First-principles data

| Formula | Symmetry | Case | Theory | Remark | Result |
|---|---|---|---|---|---|
| SnZnCu₂Se₂S₂ | Fmm2 | for T = 300 K | r²SCAN | - | size of cubic forces relative to harmonic forces in per cent for classical thermal motion 22; four-phonon scattering as a percentage of all scattering of heat-carrying phonons 17; percent of lattice heat conduction due to interband phonon tunneling 2 |
| monolayer WSe2 on Sb(01-12) | - | - | r²SCAN+rVV10 with HSE06 band edges | this method failed a lab check: a barrier's change between two contacts, against spectra | Φ_Bn 0.724 eV; Φ_Bp 1.03 eV |